Simulation summary

r²SCAN predicts that PdCd2O4 [#55] has a conventional cell volume of 169.0 Å³ and a number of atoms in the cell of 14.
LDA predicts that Cu4BaP2 [#12] has a volume of the conventional unit cell of 226.6 Å³ and a number of atoms in the cell of 14.
r²SCAN gives ScCo2RhB [P4/mmm] a cell volume V (Z = 1) of 61.60 Å³.
GGA-PBE gives SnSi7 [P-43m] a conventional cell volume of 176.7 Å³, a number of atoms in the cell of 8 and a volume per atom of 22.09 Å³.
GGA-PBEsol gives KTe [#194] a unit cell volume of 320.2 Å³ and a number of atoms in the cell of 8.
rev-vdW-DF2 gives Th2N2Te [I4/mmm] a unit cell volume (Z = 2) of 217.9 Å³.
GGA-PBE gives W2SeO9 [Cmmm] a conventional cell volume (Z = 2) of 346.2 Å³.
GGA-PBEsol predicts that CaSc2In3 [P4/mmm] has a unit cell volume (6 atoms) of 140.2 Å³.
r²SCAN predicts that FeMnTi2 [#123] (remark: doubtful) has a unit cell volume (Z = 1) of 53.04 Å³.
r²SCAN gives melilite-type ZnBa2Ge2OS6 a unit-cell volume of 602.4 Å³, a number of formula units Z of 2 and a volume per atom of 25.10 Å³.
optB88-vdW gives Cu2TeI6 [#148] a conventional cell volume (hexagonal axes, 27 atoms) of 1007 Å³.
r²SCAN+rVV10 predicts that C16H18Br2N2Zn [#11] has a unit cell volume of 835.4 Å³, a number of formula units Z of 2 and a volume per atom of 10.71 Å³.